When the Al<sub>Ga</sub>–Li<sub>i</sub> complex in GaN is calculated with r2SCAN, the association energy for (Al<sub>Ga</sub>–Li<sub>i</sub>)<sup>•</sup> from Al<sub>Ga</sub><sup>×</sup> + Li<sub>i</sub><sup>•</sup> (energy released on pairing) is 0.00 eV. We ran HSE06 on the Sr<sub>Zr</sub>–Y<sub>Zr</sub> complex in m-ZrO<sub>2</sub> (remark: the host may rearrange around Sr_Zr–Y_Zr(0); the host may rearrange around Sr_Zr(0)) and found that its association energy for (Sr<sub>Zr</sub>–Y<sub>Zr</sub>)<sup>×</sup> from Sr<sub>Zr</sub><sup>×</sup> + Y<sub>Zr</sub><sup>×</sup> (energy released on pairing) is 0.85 eV. We ran PBE0 on the W<sub>Hf</sub>–Va<sub>O</sub> complex in monoclinic HfO<sub>2</sub> and found that its association energy for (W<sub>Hf</sub>–Va<sub>O</sub>)′′ from W<sub>Hf</sub>′ + Va<sub>O</sub>′ (energy released on pairing) is 1.55 eV. When the As<sub>Si</sub>–Zr<sub>Si</sub> complex in alpha-quartz SiO<sub>2</sub> is calculated with HSE06 (remark: the host may rearrange around As_Si–Zr_Si(-1)), the association energy for Fermi level at the conduction band minimum (energy released on pairing) is 0.71 eV. When the Be<sub>Ga</sub>–N<sub>O</sub> complex in monoclinic Ga<sub>2</sub>O<sub>3</sub> is calculated with PBE0, the association energy for (Be<sub>Ga</sub>–N<sub>O</sub>)′ from Be<sub>Ga</sub>′ + N<sub>O</sub><sup>×</sup> (energy released on pairing) is -0.10 eV and the association energy for (Be<sub>Ga</sub>–N<sub>O</sub>)′′ from Be<sub>Ga</sub>′ + N<sub>O</sub>′ (energy released on pairing) is -0.95 eV. We ran PBE0 on the Ta<sub>Hf</sub>–Va<sub>Zr</sub> complex in HfZrO<sub>4</sub> (Pc) (chemically ordered alloy) (remark: some electrons of Ta_Hf–v_Zr(-7) may be the host's own; Ta_Hf–v_Zr(-7) may not be converged; Ta_Hf–v_Zr can rearrange into a lower defect; some electrons of Ta_Hf(-3) may be the host's own; v_Zr can rearrange into a lower defect) and found that its association energy for (Ta<sub>Hf</sub>–Va<sub>Zr</sub>)′′′′′′′ from Ta<sub>Hf</sub>′′′ + Va<sub>Zr</sub>′′′′ (energy released on pairing) is -0.99 eV. We ran HSE06 on the Mg<sub>Al</sub>–Va<sub>Al</sub> complex in α-Al<sub>2</sub>O<sub>3</sub> (remark: Mg_Al–v_Al(+2) can rearrange into a lower defect; the host may rearrange around Mg_Al–v_Al(+2); Mg_Al–v_Al can rearrange into a lower defect; v_Al(+2) can rearrange into a lower defect; the host may rearrange around v_Al(+2); v_Al can rearrange into a lower defect) and found that its association energy for (Mg<sub>Al</sub>–Va<sub>Al</sub>)<sup>••</sup> from Mg<sub>Al</sub><sup>×</sup> + Va<sub>Al</sub><sup>••</sup> (energy released on pairing) is 0.85 eV.